Task: estimate the r2SCAN+rVV10 result for MgAs2 (space group C2/m, monoclinic).
Answer: total spin moment 0.00 μB/formula unit